Computed values

calcium indium oxide CaIn2O4 [Fd-3m, No. 227], promethium on the calcium site, at the chemical potential limit most favorable to the defect
functional: r2SCAN with HSE06 band edges
remark: further charges may be stable
formation energy with Fermi level at valence band top (charge +1): -2.72 eV

Tm3B5O12 [Pmna, No. 53], missing boron atom, most favourable growth environment for this defect, position 8i, (x, y, z) = (0.2, 0.47, 0.15)
functional: r2SCAN with HSE06 band edges
formation energy with Fermi level at valence band top (charge +3): 3.38 eV
formation energy with Fermi level at valence band top (charge +2): 3.29 eV
formation energy with Fermi level at valence band top (charge +1): 3.78 eV
formation energy with Fermi level at valence band top (charge 0): 5.40 eV
formation energy with Fermi level at valence band top (charge -1): 6.75 eV
formation energy with Fermi level at valence band top (charge -2): 8.82 eV

wurtzite BeTe, native tellurium interstitial, at the chemical potential limit most favorable to the defect
functional: r2SCAN with HSE06 band edges
formation energy with Fermi level at valence band top (charge +2): 3.88 eV
formation energy with Fermi level at valence band top (charge +1): 3.98 eV
formation energy with Fermi level at valence band top (charge 0): 4.24 eV
formation energy with Fermi level at valence band top (charge -1): 6.68 eV
formation energy with Fermi level at valence band top (charge -2): 8.86 eV

Au(SeO3)Cl [P-1, No. 2], missing gold atom, 1a site (0, 0, 0), in equilibrium with the host's decomposition products
functional: r2SCAN+rVV10 with HSE06 band edges
remark: further charges may be stable
formation energy with Fermi level at valence band top (charge +1): 2.42 eV
formation energy with Fermi level at valence band top (charge 0): 3.93 eV
formation energy with Fermi level at valence band top (charge -1): 5.22 eV
formation energy with Fermi level at valence band top (charge -2): 7.82 eV
formation energy with Fermi level at valence band top (charge -3): 10.27 eV